Zr₅NiSb₃ (#193) by DFT (PBEsol) → total spin moment 0.00 μB per formula unit
MnTiN2 (P2/c) by DFT (r2SCAN) → total spin moment per formula unit 0.00 μB
Ca₂CuIn₃ (#8) by DFT (r2SCAN) → total magnetic moment per formula unit 0.00 μB
CuBe (#221) by r2SCAN+rVV10 → M_tot 0.00 μB per formula unit